DFT-PBEsol run on BaTiNb2O8 in C2/m finished: total (electronic + ionic) dielectric constant = 18.7
DFT (r2SCAN) run on ZnBeSe2 in P3m1 finished: stiffness matrix element C11 = 121 GPa, stiffness matrix element C12 = 46.8 GPa, stiffness matrix element C13 = 35.4 GPa, stiffness matrix element C33 = 160 GPa, stiffness matrix element C44 = 32.9 GPa, stiffness matrix element C14 = 2.4 GPa